Computed values

We ran PET-OMat-S (machine-learned potential) on Ge2Bi2S2Te3 (Cm) and found that its cell volume (Z = 2) is 582.2 Å³. We ran DFT-HSE06 on Ta3CrMo2 (P4/mmm) and found that its cell volume is 95.42 Å³ and its number of formula units Z is 1.